1. As2Cs3O8Sc [P-3m1]: DFT (r2SCAN) quadrupole coupling size (As) 35.3 MHz, highest NQR line (As) 17.7 MHz
2. LuGaO3 [P63/mmc], holes: HSE06 + SOC highest power factor over relaxation time (300 K) 9.3 ×10¹⁰ W/(m K² s), highest power factor over relaxation time (600 K) 31 ×10¹⁰ W/(m K² s), highest power factor over relaxation time (900 K) 50 ×10¹⁰ W/(m K² s)
3. PbTiO3/AgTaO3 interface on a (001) SrTiO3 substrate: a dielectric-dependent hybrid + SOC (remark: this method failed a lab check: barrier for electrons) electron barrier from the first layer into the second 0.308 eV
4. Al5SnSr4 [Amm2], keeping the Sr4Al5Ga lattice: DFT (PBEsol) density of states within about 0.2 eV of the Fermi level 0.575 states/eV per atom, shear modulus (Hill average) 25.02 GPa, Young's modulus (Hill average) 62.51 GPa, Poisson's ratio (Hill average) 0.249, longitudinal speed of sound in a polycrystal 4.651 km/s, transverse speed of sound in a polycrystal 2.688 km/s
5. YSc2Pt [Cmcm]: DFT (r2SCAN) interband ε2 (3 eV) 8.0, interband ε2 (5 eV) 8.1
6. La4N3O [Cmmm]: DFT (r2SCAN) elastic constant (C11) 222 GPa, elastic constant (C12) 82.2 GPa, elastic constant (C13) 89.5 GPa, elastic constant (C22) 238 GPa, elastic constant (C23) 82.6 GPa, elastic constant (C33) 225 GPa
7. CoFe2NiPt2 [P4mm]: DFT (r2SCAN) lattice constant a 2.678 Å, lattice constant c 10.81 Å, density 13.26 g/cm³, mean distance to the nearest neighbour 2.580 Å
8. Ni2VAl [P4/mmm]: DFT (r2SCAN) site moments (Ni) 0.45 μB, site moments (V) 1.23 μB
9. Ga2Te5 [Cmc21], sheet, 1 layer: SevenNet-l3i5+D3(BJ) (machine-learned potential) formation energy -0.1 eV per atom
10. SSeZn2 [R3m]: DFT (r2SCAN) volume 21 Å³ per atom
11. AsPSb2Sr6 [P21/c]: r²SCAN+rVV10 electrons per atom (filled shells, Sb 5s) 1.8, band centre from the valence band top (filled shells, Sb 5s) -7.75 eV, electrons per atom (filled shells, Sb 5p) 4.9, band centre from the valence band top (filled shells, Sb 5p) -0.84 eV, electrons per atom (filled shells, As 4s) 1.8, band centre from the valence band top (filled shells, As 4s) -9.02 eV
12. ZrAuCuAl [F-43m]: hybrid DFT (HSE06) lowest optical phonon at the zone centre (negative if imaginary) 105.3 cm⁻¹
13. MgCu2-type BaPd2, free holes: HSE06 + SOC Seebeck coefficient at 900 K (doping 1e+18 per cm³) -43 μV/K, Seebeck coefficient at 900 K (doping 1e+19 per cm³) -42 μV/K, Seebeck coefficient at 900 K (doping 1e+20 per cm³) -38 μV/K, Seebeck coefficient at 900 K (doping 1e+21 per cm³) 20 μV/K
14. BaSnF6 [R-3m], -2% uniaxial strain along [11-20]: DFT (PBEsol) (remark: without LO-TO splitting) highest zone-center phonon frequency 568 cm⁻¹
15. Au(001) on B2O3(01−11) (trigonal boria structure): r²SCAN+rVV10 (remark: this method failed a lab check: a work of adhesion's change between two substrates) work of separation 0.35 J/m², work of adhesion (at most twice the metal's surface energy) 0.35 J/m², contact angle 139 degrees
16. Ge2SSe [Pmc21], fluorine dopant on a selenium site, at the defect's most favorable μ limit: r²SCAN+rVV10 with HSE06 band edges formation energy with Fermi level at valence band top (charge +1) 0.43 eV, formation energy with Fermi level at valence band top (charge 0) 1.52 eV, formation energy with Fermi level at valence band top (charge -1) 2.40 eV
17. Ag2As4Cu2Na7Tl [P1]: r²SCAN+rVV10 net magnetic moment 0.0 μB per atom
18. beta-NaVO3 [Pnma]: r²SCAN shifted to the HSE06 gap refractive index at long wavelengths 1.90, electronic permittivity 3.62, refractive index at 589 nm 1.96, birefringence at long wavelengths 0.131, birefringence at 589 nm 0.131, Abbe number 24 [experiment: refractive index = 1.78 (β, metamunirite, at 589 nm, least principal value)]
19. P63/mmc Ti3Al(0001) on P-3m1 Ag2BaS2(0001): r²SCAN+rVV10 (remark: this method failed a lab check: work of separation) work of separation 2.07 J/m²
20. CeIrMnSi2 [I-4m2]: DFT (r2SCAN) states at the Fermi level 0.67 per eV per atom
21. P213 RuGe(100) on P63/mmc BaNiO3(11-20): r²SCAN+rVV10 work of separation 1.31 J/m², shortest distance across 1.86 Å, interface dipole 0.22 eV
22. Bi3InS6 [R3m], at T = 300 K: r²SCAN+rVV10 median free path (heat carriers) 18 nm, median speed (heat carriers) 1.7 km/s, median lifetime (heat carriers) 8.9 ps
23. WSTe [P-6m2]: rVV10 lowest optical phonon at the zone centre (negative if imaginary) 22.83 cm⁻¹
24. Ba3InO [Pm-3m]: hybrid DFT (HSE06) bulk modulus 34 GPa
25. CuFSSr [P4/nmm]: r²SCAN+rVV10 density 5.09 g/cm³, energy above competing phases -26 meV/atom, cohesive energy 4.85 eV/atom
26. Sr3Sc2O6 [I4/mmm], Sc on Sr's site, site 2a at 0 0 0, in the growth that favours it most: r²SCAN with HSE06 band edges (remark: further charges may be stable) formation energy with Fermi level at valence band top (charge +1) -2.57 eV
27. CeO4Si [I41/amd], praseodymium dopant on a cerium site: r²SCAN with HSE06 band edges (remark: further charges may be stable) zero phonon line (electron capture at charge 0) 2.73 eV, relaxation energy (electron capture at charge 0) 0.72 eV, mean phonon energy (electron capture at charge 0) 63 meV, lower bound on the Huang Rhys factor (electron capture at charge 0) 11.5, classical barrier to nonradiative capture (electron capture at charge 0) 1.40 eV, emission peak if radiative (electron capture at charge 0) 2.01 eV
28. Br4LiTl [I-4]: r²SCAN+rVV10 mean electron effective mass 0.57 electron masses
29. Br2LaS2Sb [P21/c], fluorine dopant on a sulfur site, 4e position (0.16, 0.07, 0.81), grown under conditions most conducive to this defect: r²SCAN+rVV10 with HSE06 band edges formation energy with Fermi level at valence band top (charge +1) -0.32 eV, formation energy with Fermi level at valence band top (charge 0) 1.27 eV, formation energy with Fermi level at valence band top (charge -1) 3.87 eV
30. RhPd6Au [P4/mmm]: DFT (r2SCAN) log moment slope with log volume 0.53, hydrostatic bulk modulus 185 GPa
31. NbAl3 on top of ZnO (000-1): DFT (r2SCAN) interface energy -2.89 J/m²
32. Ca2O7Sb2 [Imma], promethium dopant on a calcium site, 4c site (0.25, 0.25, 0.25): hybrid DFT (HSE06) (remark: 4f levels left out) transition level above valence band (+1/0) 3.76 eV, transition level below conduction band (+1/0) 0.02 eV